Calculated properties

formula	symmetry	method	net magnetic moment [μB per formula unit]
O6Sn2TiZr	R3	r²SCAN	0.00
CoMnNi6	P4/mmm	GGA-PBE	8.86